[r2SCAN+rVV10] orthorhombic HoLuS3 (holmium lutetium sulfide) (Cmcm, #63): unit cell volume = 432.2 Å³, number of formula units Z = 4
[r²SCAN] tetragonal intermetallic WNi2Cu (P4/mmm, #123): volume of the conventional unit cell (4 atoms) = 48.04 Å³, volume per atom = 12.01 Å³
[PET-MAD-S 1.6 (machine-learned potential)] monoclinic Y3Ga2InN6 (yttrium gallium indium nitride) (C2/m, #12): unit-cell volume (24 atoms) = 307.6 Å³
[r²SCAN] tetragonal Hf2Sb (hafnium antimonide) (I4/mmm, #139): cell volume (12 atoms) = 262.1 Å³
[r²SCAN] double perovskite RuLa2NaO6: volume of the unit cell = 266.4 Å³, number of formula units Z = 2
[r²SCAN] tetragonal Cu3Sr2O4Br2 (I4/mmm, #139): unit cell volume = 403.3 Å³, number of atoms in the cell = 22
[PET-MAD-S 1.6 (machine-learned potential)] gamma-molybdenum monocarbide: unit cell volume = 20.78 Å³, number of formula units Z = 1
[r²SCAN] tetragonal intermetallic NbOs2Ir (P4/mmm, #123): cell volume = 59.40 Å³, number of formula units Z = 1